Computed values

HSE run on LiLu₂RuO₆ (P2₁/c) finished: volume of the conventional unit cell = 219.0 Å³, number of atoms in the cell = 20, volume per atom = 10.95 Å³